Computed values

[DFT-r2SCAN] Al2Ni13 (P-1): field gradient Vzz (Al) = 0.40 ×10²¹ V/m², field gradient's asymmetry (Al) = 0.95, quadrupole coupling size (Al) = 1.42 MHz, highest NQR line (Al) = 0.378 MHz
[DFT-r2SCAN] Mo3B (Cmcm): field gradient Vzz (B) = 0.33 ×10²¹ V/m², field gradient's asymmetry (B) = 0.21, quadrupole coupling size (B) = 0.321 MHz, highest NQR line (B) = 0.162 MHz
[DFT-r2SCAN] Zn2Pd3Si (Cmmm): field gradient Vzz (Si) = 0.41 ×10²¹ V/m², field gradient's asymmetry (Si) = 0.95
[DFT-r2SCAN] AgCoCaP (P4/nmm): field gradient Vzz (Ca) = -1.73 ×10²¹ V/m², field gradient's asymmetry (Ca) = 0.00, quadrupole coupling size (Ca) = 1.71 MHz, highest NQR line (Ca) = 0.367 MHz, field gradient Vzz (Co) = -1.50 ×10²¹ V/m², field gradient's asymmetry (Co) = 0.01